Simulation summary

compound  symmetry  theory  cell volume V [Å³]  number of atoms in the cell  volume per atom [Å³]
Ca2Bi2TeCl5  No. 164  r2SCAN+rVV10  604.6  20  30.23